* LaPd2Sb2 (space group P4/nmm): r2SCAN small-sphere absorption in water over the 400–700 nm range 18 μm²/μm³, small-sphere absorption in water over the 700–1350 nm range 7.9 μm²/μm³
* Ir$_{4}$ScB$_{4}$ (space group P4$_{2}$/nmc, No. 137): r2SCAN small-sphere absorption in water over the 400–700 nm range 12 μm²/μm³, small-sphere absorption in water over the 700–1350 nm range 5.4 μm²/μm³
* Pd$_{2}$NiY$_{3}$ (space group P4/mmm, No. 123): r2SCAN small-sphere absorption in water over the 400–700 nm range 29 μm²/μm³, small-sphere absorption in water over the 700–1350 nm range 8.0 μm²/μm³
* Hf$_{3}$Ge$_{2}$P (space group Immm, No. 71): r2SCAN small-sphere absorption in water over the 400–700 nm range 11 μm²/μm³, small-sphere absorption in water over the 700–1350 nm range 6.8 μm²/μm³